MnCoZn2 (I4/mmm) | r²SCAN | E_hull 10 meV atom⁻¹ | cohesive energy (E_coh) 2.85 eV atom⁻¹ | density of states at the Fermi energy 0.32 per eV per atom | unenhanced Sommerfeld coefficient γ 3.00 mJ/(mol K²) | density ρ 7.92 g/cm^3
ordered TaTe0.5S1.5 (Imm2) | r2SCAN+rVV10 | E_hull 66 meV atom⁻¹ | cohesive energy (E_coh) 5.73 eV atom⁻¹ | density of states at the Fermi energy 0.62 per eV per atom | unenhanced Sommerfeld coefficient γ 4.38 mJ/(mol K²) | density ρ 7.49 g/cm^3 | heat of formation with spin-orbit effects included -0.995 eV atom⁻¹
ScZrNiIr (F-43m) | r²SCAN | E_hull 41 meV atom⁻¹ | cohesive energy (E_coh) 6.12 eV atom⁻¹ | density of states at the Fermi energy 0.70 per eV per atom | unenhanced Sommerfeld coefficient γ 6.64 mJ/(mol K²) | density ρ 9.61 g/cm^3 | heat of formation with spin-orbit effects included -0.744 eV atom⁻¹
InRh3Y2 (P-3m1) | r²SCAN | E_hull 14 meV atom⁻¹ | cohesive energy (E_coh) 5.31 eV atom⁻¹ | density of states at the Fermi energy 0.33 per eV per atom | unenhanced Sommerfeld coefficient γ 4.62 mJ/(mol K²) | density ρ 8.94 g/cm^3
CoY2Ge (Amm2) | r²SCAN | E_hull 116 meV atom⁻¹ | cohesive energy (E_coh) 4.76 eV atom⁻¹ | density of states at the Fermi energy 0.61 per eV per atom | unenhanced Sommerfeld coefficient γ 5.72 mJ/(mol K²) | density ρ 5.81 g/cm^3
CoYCa (C2/m) | r²SCAN | E_hull 99 meV atom⁻¹ | cohesive energy (E_coh) 3.62 eV atom⁻¹ | density of states at the Fermi energy 0.62 per eV per atom | unenhanced Sommerfeld coefficient γ 4.38 mJ/(mol K²) | density ρ 3.80 g/cm^3
Zn7Au5 (C2/m) | r²SCAN | E_hull 43 meV atom⁻¹ | cohesive energy (E_coh) 2.46 eV atom⁻¹ | density of states at the Fermi energy 0.25 per eV per atom | unenhanced Sommerfeld coefficient γ 7.2 mJ/(mol K²) | density ρ 12.07 g/cm^3 | heat of formation with spin-orbit effects included -0.183 eV atom⁻¹
Ir2V3Nb3 (R32) | r²SCAN | E_hull 48 meV atom⁻¹ | cohesive energy (E_coh) 6.42 eV atom⁻¹ | density of states at the Fermi energy 0.53 per eV per atom | unenhanced Sommerfeld coefficient γ 9.92 mJ/(mol K²) | density ρ 11.06 g/cm^3 | heat of formation with spin-orbit effects included -0.487 eV atom⁻¹
Sr8Pd2Au (C2/m) | r²SCAN | E_hull 31 meV atom⁻¹ | cohesive energy (E_coh) 2.75 eV atom⁻¹ | density of states at the Fermi energy 0.64 per eV per atom | unenhanced Sommerfeld coefficient γ 16.6 mJ/(mol K²) | density ρ 4.02 g/cm^3 | heat of formation with spin-orbit effects included -0.390 eV atom⁻¹
Zn3Pt2Y (P6/mmm) | r²SCAN | E_hull 0.0 meV atom⁻¹ | cohesive energy (E_coh) 4.12 eV atom⁻¹ | density of states at the Fermi energy 0.44 per eV per atom | unenhanced Sommerfeld coefficient γ 6.18 mJ/(mol K²) | density ρ 10.99 g/cm^3 | heat of formation with spin-orbit effects included -0.786 eV atom⁻¹
ScY2Te3 (Immm) | r2SCAN+rVV10 | E_hull 56 meV atom⁻¹ | cohesive energy (E_coh) 4.85 eV atom⁻¹ | density of states at the Fermi energy 0.60 per eV per atom | unenhanced Sommerfeld coefficient γ 8.40 mJ/(mol K²) | density ρ 6.05 g/cm^3 | heat of formation with spin-orbit effects included -1.441 eV atom⁻¹
NiAu2Bi4 (R-3m) | r2SCAN+rVV10 | E_hull 52 meV atom⁻¹ | cohesive energy (E_coh) 3.20 eV atom⁻¹ | density of states at the Fermi energy 0.52 per eV per atom | unenhanced Sommerfeld coefficient γ 8.54 mJ/(mol K²) | density ρ 12.35 g/cm^3 | heat of formation with spin-orbit effects included 0.071 eV atom⁻¹